Computed values

BaHgO2 [C2/m, #12]
functional: r2SCANh
unit-cell volume: 511.9 Å³
number of formula units Z: 6

CoGeO3 [C2/c, #15]
functional: r²SCAN
cell volume (Z = 8): 439.6 Å³
volume per atom: 10.99 Å³

half-Heusler ZrCoSb
functional: r2SCAN+rVV10
cell volume V (12 atoms): 221.2 Å³

AuCuSn2 [P-3m1]
functional: GGA-PBEsol
cell volume V: 81.20 Å³
number of formula units Z: 1